Computed values

Formula & Symmetry & Method & Result & experimental value \\
\hline
Rb2Li4O3 & C2/m & r2SCAN+U & density 3.39 g/cm³; energy above competing phases 67 meV/atom & - \\
HgNi$_2$Sc$_2$ & Cmmm & DFT (r2SCAN) & density 7.96 g/cm³; cohesive energy 4.04 eV/atom; states at Fermi level 0.67 per eV per atom & - \\
Al$_2$RaO$_4$ & I-4 & DFT (r2SCAN) & density 4.90 g/cm³; energy above competing phases 56 meV/atom; cohesive energy 6.09 eV/atom & - \\
Mg2NiH4 & C2/c & r2SCAN+rVV10 & density 2.80 g/cm³; cohesive energy 2.86 eV/atom & density = 2.685 g/cm³ \\
VSbO$_4$ & Cc & r2SCAN+rVV10 & density 4.75 g/cm³; cohesive energy 5.27 eV/atom & VSbO4 (P42/mnm): density = 5980 kg/m³ \\
OsKCs$_2$O$_6$ & Fmm2 & DFT (r2SCAN) & density 5.25 g/cm³; cohesive energy 4.18 eV/atom & - \\
Ni$_2$MnVSb$_2$ & R3m & r2SCAN+rVV10 & density 7.72 g/cm³; energy above competing phases 10 meV/atom; cohesive energy 4.29 eV/atom; states at Fermi level 0.62 per eV per atom & - \\
PmYO3 & Cm & DFT (r2SCAN) & density 6.45 g/cm³ & - \\